Calculated properties

compound, symmetry, functional, result
monoclinic Bi₂Se₃O₁₀ (100)/wolframite InNbO₄ (110) interface, -, r2SCAN+rVV10, interfacial work of separation 0.68 J/m²; minimum interfacial distance 1.80 Å; interfacial dipole 1.09 eV
trigonal Fe₂ScF₉, "P3̄m1, no. 164", r2SCAN+U, cell volume per atom 15.0 Å^3/atom
tetragonal SrHfRh, "P4/nmm, no. 129", r2SCAN meta-GGA, volume-specific absorption cross-section σ_abs/V of a small sphere in H₂O (400–700 nm) 19 μm²/μm³; volume-specific absorption cross-section σ_abs/V of a small sphere in H₂O (700–1350 nm) 6.0 μm²/μm³
tetragonal Fe₂Co₃, "I4/mmm, no. 139", r2SCAN meta-GGA, avg. on-site spring constant k of Fe 195 N/m; avg. on-site spring constant k of Co 186 N/m